{"compound": "In1 S1 Sc1 Te2", "system": "nanosheet, bilayer, one layer rotated by 180°, S over deeper-lying Te", "method": "PBE+D2", "remark": "doubtful", "ionization energy [eV]": 4.94}
{"compound": "(100)-oriented orthorhombic ordered Mg0.5Zn0.5O surface", "space_group": "Pmn21", "system": "slab thickness = 6.6 Å", "method": "PBE+D3(BJ)", "surface ionization energy [eV]": 5.66}
{"compound": "(100)-oriented α-cristobalite SiO2 surface", "space_group": "P41212", "system": "slab thickness = 5.0 Å", "method": "PBEsol", "surface ionization energy [eV]": 8.57, "expt.": "SiO2 (amorphous): surface ionisation energy = 9.4 eV"}
{"compound": "GeSi3C3Sn", "space_group": "P3m1", "system": "(11-20) surface, 6.7 Å film", "method": "r2SCAN", "surface ionization energy [eV]": 4.75}
{"compound": "B2 N1 P1", "system": "nanosheet, ε = +1.6% along the shortest lattice translation, zero transverse strain", "method": "LAK", "ionization energy [eV]": 5.36}
{"compound": "(001)-oriented rutile HfO2 surface", "system": "slab thickness = 8.0 Å", "method": "PBEsol", "surface ionization energy [eV]": 5.16}
{"compound": "(010)-oriented orthorhombic Cd3 Se1 Te2 surface", "space_group": "Imm2", "system": "slab thickness = 13.5 Å", "method": "LAK", "surface ionization energy [eV]": 5.60}
{"compound": "TiSnO4", "space_group": "Pmn21", "system": "(100) surface, 9.2 Å film", "method": "PBEsol", "surface ionization energy [eV]": 6.39}
{"compound": "Al2SeS", "system": "sheet", "method": "HSEsol", "ionization energy [eV]": 6.65}
{"compound": "YSc2InN4", "space_group": "I4/mmm", "system": "(100) surface, 7.0 Å film", "method": "r2SCAN", "surface ionization energy [eV]": 3.78}
{"compound": "In1 Sb2 Sc1 Te6", "system": "nanosheet", "method": "PBEsol", "remark": "doubtful", "ionization energy [eV]": 4.83}
{"compound": "PtS2", "system": "sheet, two layers, turned 180°, S over S", "method": "PBE", "ionization energy [eV]": 6.05}